When La1 Se4 Y3 [No. 194] is calculated with r2SCAN+rVV10, the V_zz(La) is -0.72 ×10²¹ V/m², the (V_xx − V_yy)/V_zz at the La site is 0.00, the absolute value of eQV_zz/h at the lanthanum nucleus is 3.57 MHz and the maximum lanthanum nuclear quadrupole resonance (NQR) frequency is 0.764 MHz.